Computed values

Crystal	Space group	Method	Remark	Result
Ag<sub>13</sub>Ga<sub>5</sub>	Pm	r2SCAN+rVV10	-	net moment 0.00 μB/formula unit
ScMnGe	Pnma	r2SCAN	-	total magnetic moment 0.00 μB per formula unit
KLa<sub>2</sub>FeO<sub>6</sub>	R-3	rev-vdW-DF2+U	another spin order may be lower	magnetic moment 3.0 μB/formula unit
Li<sub>3</sub>B<sub>2</sub>Cl<sub>9</sub>	P2<sub>1</sub>	r2SCAN+rVV10	-	magnetic moment per formula unit 0.00 μB
KLiNi<sub>2</sub>O<sub>4</sub>	Cmcm	r2SCAN+U	-	total spin moment 0.00 μB per formula unit
Sc2Rh5ZnB2	P4/mmm	r2SCAN	-	total spin moment per formula unit 0.00 μB
Nb2Fe3Co	R-3m	MS-PBEl	-	magnetic moment 4.97 μB per formula unit
Mn<sub>4</sub>Co<sub>5</sub>	I4/mmm	r2SCAN	another spin order may be lower	magnetic moment 22.74 μB/formula unit